{"compound": "MoCuF6", "space_group": "P-1, No. 2", "method": "GW (G0W0@r²SCAN)", "magnitude of the valence-band-edge exchange splitting [eV]": 1.30, "separation of the spin-resolved conduction band edges E_c↑ and E_c↓ [eV]": 0.96, "QP renormalization factor Z_VBM": 0.56, "Z(CBM)": 0.54}